Computed values

When Ba-site K in tetragonal Ba2HfO4 (barium hafnium oxide) (I4/mmm, no. 139) is calculated with r2SCAN with HSE06 band edges, the unpaired-spin count for q = +1 is 0.00, the unpaired-spin count for q = 0 is 1 and the unpaired-spin count for q = -1 is 0.00.

We ran r2SCAN+rVV10 with HSE06 band edges on a C-site vacancy in monoclinic C4H2Cl2N4O2 (C2/c, no. 15) (site 8f at 0.11 0.43 0.12) and found that its unpaired-spin count for q = +1 is 1, its unpaired-spin count for q = 0 is 0.00, its unpaired-spin count for q = -1 is 1 and its unpaired-spin count for q = -2 is 0.00.

We ran r2SCAN with HSE06 band edges on Sc-site Cr in trigonal TiScSbO6 (P-31c, no. 163) and found that its unpaired-spin count for q = +3 is 0.00, its unpaired-spin count for q = +2 is 1, its unpaired-spin count for q = +1 is 2, its unpaired-spin count for q = 0 is 3 and its unpaired-spin count for q = -1 is 4.

When interstitial As in Zn3(AsO4)2 (P21/c) is calculated with r2SCAN with HSE06 band edges, the unpaired-spin count for q = +3 is 0.00, the unpaired-spin count for q = +2 is 1 and the unpaired-spin count for q = +1 is 0.00.

We ran r2SCAN with HSE06 band edges on Ti vacancy in Ti3Sn7O20 (Cmmm) (site 2a at 0 0 0) and found that its unpaired-spin count for q = +1 is 1, its unpaired-spin count for q = 0 is 0.00, its unpaired-spin count for q = -3 is 1 and its unpaired-spin count for q = -4 is 0.00.

We ran r2SCAN with HSE06 band edges on Mg-site Li in rhombohedral magnesium orthovanadate (R-3m, no. 166) (remark: further charges may be stable) and found that its unpaired-spin count for q = 0 is 1 and its unpaired-spin count for q = -1 is 0.00.

When P-site S in monoclinic Sr3P14 (strontium phosphide) (P21/c, no. 14) (site 4e at 0.43 0.55 0.82) is calculated with r2SCAN with HSE06 band edges (remark: further charges may be stable), the unpaired-spin count for q = +1 is 0.00, the unpaired-spin count for q = 0 is 1 and the unpaired-spin count for q = -1 is 0.00.

When a N-site vacancy in cubic Ga3AlN4 (gallium aluminum nitride) (P-43m, no. 215) is calculated with r2SCAN with HSE06 band edges, the unpaired-spin count for q = +3 is 0.00, the unpaired-spin count for q = +2 is 1, the unpaired-spin count for q = +1 is 0.00, the unpaired-spin count for q = 0 is 1 and the unpaired-spin count for q = -1 is 0.00.

We ran r2SCAN with HSE06 band edges on Fe on Ge's site in Ag2BeGeS4 (I-4) (remark: further charges may be stable) and found that its unpaired-spin count for q = 0 is 4, its unpaired-spin count for q = -1 is 5 and its unpaired-spin count for q = -2 is 4.

We ran r2SCAN with HSE06 band edges on a Mo-on-Mg antisite in majindeite (Mo3Mg2O8) (site 2b at 1/3 2/3 0.39) (remark: further charges may be stable) and found that its unpaired-spin count for q = +3 is 1, its unpaired-spin count for q = +2 is 2, its unpaired-spin count for q = +1 is 3 and its unpaired-spin count for q = 0 is 2.

We ran r2SCAN+rVV10 with HSE06 band edges on S vacancy in orthorhombic GeS (Pnma) (remark: further charges may be stable) and found that its unpaired-spin count for q = +2 is 0.00, its unpaired-spin count for q = +1 is 1, its unpaired-spin count for q = 0 is 0.00, its unpaired-spin count for q = -1 is 1 and its unpaired-spin count for q = -2 is 0.00.

We ran r2SCAN with HSE06 band edges on a S-site vacancy in tetragonal MgAg2SiS4 (I-4, no. 82) and found that its unpaired-spin count for q = +2 is 0.00, its unpaired-spin count for q = 0 is 0.00 and its unpaired-spin count for q = -1 is 1.

When Li vacancy in β-Li3PO4 (Pmn21) (site 2a at 0 0.16 0) is calculated with r2SCAN with HSE06 band edges (remark: further charges may be stable), the unpaired-spin count for q = 0 is 1 and the unpaired-spin count for q = -1 is 0.00.

We ran r2SCAN with HSE06 band edges on Ga-site Mg in tetragonal Ga2SiSe (I-42d, no. 122) and found that its unpaired-spin count for q = 0 is 1 and its unpaired-spin count for q = -1 is 0.00.

When S-site N in orthorhombic strontium trisulfide (Aea2, no. 41) (site 8b at 0.14 0.17 0.64) is calculated with r2SCAN+rVV10 with HSE06 band edges (remark: further charges may be stable), the unpaired-spin count for q = 0 is 1 and the unpaired-spin count for q = -1 is 0.00.

When S-site F in tungstenite (tungsten disulphide) (P63/mmc, no. 194) is calculated with r2SCAN+rVV10 with HSE06 band edges, the unpaired-spin count for q = +1 is 0.00, the unpaired-spin count for q = 0 is 1 and the unpaired-spin count for q = -1 is 0.00.

We ran r2SCAN with HSE06 band edges on O-site N in triclinic CaBi6V4O20 (calcium bismuth vanadium oxide) (P-1, no. 2) (site 2i at 0.06 0.81 0.42) and found that its unpaired-spin count for q = +3 is 0.00, its unpaired-spin count for q = +2 is 1, its unpaired-spin count for q = +1 is 0.00 and its unpaired-spin count for q = -1 is 0.00.

When Mg vacancy in corundum-type Mg4Ta2O9 (P-3c1) (site 4d at 1/3 2/3 0.02) is calculated with r2SCAN with HSE06 band edges, the unpaired-spin count for q = +2 is 0.00, the unpaired-spin count for q = +1 is 1, the unpaired-spin count for q = 0 is 0.00, the unpaired-spin count for q = -1 is 1 and the unpaired-spin count for q = -2 is 0.00.

When a Te-site vacancy in monoclinic Zn2MoO7Te (P21, no. 4) is calculated with r2SCAN with HSE06 band edges (remark: further charges may be stable), the unpaired-spin count for q = +2 is 0.00, the unpaired-spin count for q = +1 is 1, the unpaired-spin count for q = 0 is 0.00, the unpaired-spin count for q = -2 is 0.00, the unpaired-spin count for q = -3 is 1 and the unpaired-spin count for q = -4 is 0.00.

When N-site C in tetragonal Ga2ZnGeN4 (I-42m, no. 121) is calculated with r2SCAN with HSE06 band edges, the unpaired-spin count for q = +1 is 0.00, the unpaired-spin count for q = 0 is 1 and the unpaired-spin count for q = -1 is 0.00.

We ran r2SCAN with HSE06 band edges on an O interstitial in triclinic Ga7AlO12 (gallium aluminum oxide) (P-1, no. 2) (remark: further charges may be stable) and found that its unpaired-spin count for q = +2 is 2, its unpaired-spin count for q = +1 is 1, its unpaired-spin count for q = 0 is 0.00 and its unpaired-spin count for q = -2 is 0.00.

When Ge-site Sb in melilite-type MgBa2Ge2O7 is calculated with r2SCAN with HSE06 band edges, the unpaired-spin count for q = +1 is 0.00, the unpaired-spin count for q = 0 is 1 and the unpaired-spin count for q = -1 is 0.00.

We ran r2SCAN with HSE06 band edges on Mg-site Al in orthorhombic CoMgBO4 (Pnma, no. 62) and found that its unpaired-spin count for q = +1 is 0.00 and its unpaired-spin count for q = 0 is 1.

When O-site F in monoclinic Bi3InMo2O12 (bismuth indium molybdenum oxide) (C2/c, no. 15) (site 8f at 0.05 0.29 0.53) is calculated with r2SCAN with HSE06 band edges (remark: further charges may be stable), the unpaired-spin count for q = +1 is 0.00 and the unpaired-spin count for q = 0 is 1.

When an Al-site vacancy in magnesium aluminum oxide spinel is calculated with r2SCAN with HSE06 band edges, the unpaired-spin count for q = -2 is 1 and the unpaired-spin count for q = -3 is 0.00.

When Ba-site K in tetragonal AlSr2BaO4F (I4/mcm, no. 140) is calculated with r2SCAN with HSE06 band edges (remark: further charges may be stable), the unpaired-spin count for q = 0 is 1 and the unpaired-spin count for q = -1 is 0.00.

We ran r2SCAN with HSE06 band edges on V on Rh's site in ZnRh2O4 (Fd-3m) and found that its unpaired-spin count for q = +2 is 0.00, its unpaired-spin count for q = +1 is 1, its unpaired-spin count for q = 0 is 2 and its unpaired-spin count for q = -1 is 3.

When Fe on Zn's site in Sr9Cu2Zn4O14 (C2/m) (site 4i at 0.39 0 0.8) is calculated with r2SCAN with HSE06 band edges, the unpaired-spin count for q = +1 is 5 and the unpaired-spin count for q = 0 is 4.

When interstitial Zn in Zn3Mo2O9 (P21/m) is calculated with r2SCAN with HSE06 band edges (remark: further charges may be stable), the unpaired-spin count for q = +2 is 0.00, the unpaired-spin count for q = +1 is 1 and the unpaired-spin count for q = 0 is 0.00.

When Ta-site Ge in orthorhombic tritantalum pentanitride (Cmcm, no. 63) (site 8f at 0 0.13 0.56) is calculated with r2SCAN with HSE06 band edges, the unpaired-spin count for q = +3 is 0.00, the unpaired-spin count for q = +2 is 1, the unpaired-spin count for q = +1 is 0.00 and the unpaired-spin count for q = -1 is 0.00.

When interstitial O in Bi2MgO6 (P42/mnm) is calculated with r2SCAN with HSE06 band edges, the unpaired-spin count for q = +2 is 0.00, the unpaired-spin count for q = +1 is 1 and the unpaired-spin count for q = 0 is 0.00.

When a Zn-on-Sr antisite in monoclinic SrZn2As2O8 (P21/c, no. 14) is calculated with r2SCAN with HSE06 band edges, the unpaired-spin count for q = +1 is 1 and the unpaired-spin count for q = 0 is 0.00.